Computed values

PET-MAD-S 1.6 (machine-learned potential) run on ordered K₀.₅Na₀.₅ZnP (space group P4mm) finished: unit cell volume (6 atoms) = 126.3 Å³
r²SCAN run on IrGdO₃ (space group Cmcm) finished: unit cell volume (20 atoms) = 232.6 Å³, volume per atom = 11.63 Å³
GGA-PBE run on Ga₉Ru₆Co₅ (space group R3̄m) finished: unit cell volume (hexagonal axes) = 786.0 Å³, number of atoms in the cell = 60
AM05 run on InPdY (space group P6̄2m) finished: unit cell volume = 190.3 Å³, number of formula units Z = 3
PET-OMat-S (machine-learned potential) run on Mg₂GeO₄ (magnesium orthogermanate) (space group Imma) finished: unit cell volume = 300.7 Å³, number of atoms in the cell = 28
MACE-MPA-0 (machine-learned potential) run on Ag₂Y (space group P6/mmm) finished: unit cell volume = 67.56 Å³, number of formula units Z = 1
GGA-PBEsol run on TaNi3Ga2 (space group P4/mmm) finished: unit cell volume = 74.99 Å³, number of formula units Z = 1
r2SCAN+rVV10 run on Zn₃Mg₂S₂Se₃ (space group R3m) finished: unit cell volume (hexagonal axes) = 674.7 Å³, number of formula units Z = 3
r²SCAN run on AuSrBaSb (space group F4̄3m) finished: unit cell volume (Z = 4) = 528.9 Å³, volume per atom = 33.06 Å³
DFT-LDA run on As₂Se₃ (arsenic triselenide) (space group R3̄m) finished: unit cell volume (hexagonal axes) = 338.3 Å³, number of formula units Z = 3
GGA-PBE run on TiFeH2 (space group Cmmm) finished: unit cell volume = 121.7 Å³, number of atoms in the cell = 16, volume per atom = 7.607 Å³
r²SCAN run on IrPtBa₂N₂ (space group P4/mmm) finished: unit cell volume = 129.8 Å³, number of formula units Z = 1
SevenNet-l3i5 (machine-learned potential) run on BaLaFe2O6 (space group Fm-3m) finished: unit cell volume = 503.0 Å³, number of formula units Z = 4, volume per atom = 12.57 Å³
r²SCAN run on Al2C (space group R-3m) finished: unit cell volume (hexagonal axes, 9 atoms) = 119.1 Å³
PET-OMat-S (machine-learned potential) run on IrCoSi₄ (space group R3̄m) finished: unit cell volume (hexagonal axes, Z = 6) = 514.0 Å³
mBEEF run on SnSc₂As (space group R3̄m) finished: unit cell volume (hexagonal axes, 12 atoms) = 271.7 Å³
r²SCAN run on wurtzite cobalt(II) oxide (space group P6₃mc) finished: unit cell volume = 46.08 Å³, number of formula units Z = 2
r²SCAN run on Pd2ZrGa (space group Fm-3m) finished: unit cell volume = 263.7 Å³, number of atoms in the cell = 16
r2SCAN+D3(BJ) run on gamma-SeO2 (space group Pmc21) finished: unit cell volume (24 atoms) = 335.7 Å³, volume per atom = 13.99 Å³
r²SCAN run on GaIr₃YSi (space group C2/m) finished: unit cell volume (Z = 4) = 396.7 Å³
PET-OMAD-S (machine-learned potential) run on Ga₃B₂As₅ (space group Imm2) finished: unit cell volume (Z = 2) = 372.0 Å³
BKS (force field) run on α-cristobalite silica finished: unit cell volume = 158.2 Å³, number of atoms in the cell = 12
r²SCAN run on Mo₂W (space group I4/mmm) finished: unit cell volume = 94.34 Å³, number of atoms in the cell = 6
r2SCAN+U+rVV10 run on SnMo2O6 (space group Pmn21) finished: unit cell volume (Z = 8) = 839.5 Å³
GGA-PBE run on cubic perovskite AlBiO3 (space group Pm-3m) finished: unit cell volume (5 atoms) = 54.61 Å³, volume per atom = 10.92 Å³
r²SCAN run on Ta₃TiLiN₅ (space group Pmm2) finished: unit cell volume (20 atoms) = 200.0 Å³, volume per atom = 10.00 Å³
r2SCAN+U run on WBO3 (space group C2/c) finished: unit cell volume = 363.2 Å³, number of atoms in the cell = 40
GGA-PBE run on C54 TiGe2 (space group Fddd) finished: unit cell volume (Z = 8) = 387.9 Å³
r2SCAN+rVV10 run on BiEu₂CaNa₃Sb₂ (space group Amm2) finished: unit cell volume (Z = 2) = 539.3 Å³
PET-OMat-S (machine-learned potential) run on GaTa₂Hf₂Si (space group C2) finished: unit cell volume (Z = 2) = 213.8 Å³
GGA-PBEsol run on LiCoO₄ (space group Cmmm) finished: unit cell volume (Z = 2) = 111.8 Å³
PET-OMat-S (machine-learned potential) run on Al₂Fe₇ (space group P3̄m1) finished: unit cell volume = 105.8 Å³, number of atoms in the cell = 9, volume per atom = 11.75 Å³